{"formula": "KAsF6", "sg": "R-3", "xc": "HSE06", "optical permittivity ε_opt": 1.93, "refractive index n": 1.39, "birefringence": 0.011, "sub-gap reflectivity R": 0.027, "electronic polarizability αe [Å³ per formula unit]": 6.25}
{"formula": "NH4AlF4", "sg": "P42/mbc", "xc": "HSE06", "optical permittivity ε_opt": 2.03, "refractive index n": 1.42, "birefringence": 0.015, "sub-gap reflectivity R": 0.031, "electronic polarizability αe [Å³ per formula unit]": 4.84, "experiment": "NH4AlF4 (phase not stated): refractive index = 1.4 (at 589 nm)"}
{"formula": "MgTeO3", "sg": "Pnma", "xc": "HSE06", "optical permittivity ε_opt": 4.15, "refractive index n": 2.04, "birefringence": 0.182, "sub-gap reflectivity R": 0.116, "electronic polarizability αe [Å³ per formula unit]": 7.41}
{"formula": "monoclinic B4 Ba1 Bi2 O10", "sg": "P21/c", "xc": "r²SCAN", "optical permittivity ε_opt": 3.85, "ε_ionic": 10.1, "refractive index n": 1.96, "birefringence": 0.057, "sub-gap reflectivity R": 0.106, "electronic polarizability αe [Å³ per formula unit]": 23.0}
{"formula": "tetragonal Mg2 S4 Se1 Zn3", "sg": "I-4m2", "xc": "HSE06", "optical permittivity ε_opt": 4.65, "refractive index n": 2.16, "birefringence": 0.024, "sub-gap reflectivity R": 0.134, "electronic polarizability αe [Å³ per formula unit]": 28.0}
{"formula": "triclinic Gd2 O14 S2 Te2 Zn1", "sg": "P-1", "xc": "r²SCAN and HSE06", "optical permittivity ε_opt": 3.19, "ε_ionic": 6.06, "refractive index n": 1.79, "birefringence": 0.099, "sub-gap reflectivity R": 0.079, "electronic polarizability αe [Å³ per formula unit]": 29.4}
{"formula": "orthorhombic Mg1 O5 V2", "sg": "Cmcm", "xc": "HSE06, on the structure from r²SCAN+U", "optical permittivity ε_opt": 3.40}
{"formula": "rhombohedral B6 Ga1 O12 P1 Zn3", "sg": "R3m", "xc": "r²SCAN", "optical permittivity ε_opt": 3.49, "ε_ionic": 4.28, "refractive index n": 1.87, "birefringence": 0.017, "sub-gap reflectivity R": 0.092, "electronic polarizability αe [Å³ per formula unit]": 24.0}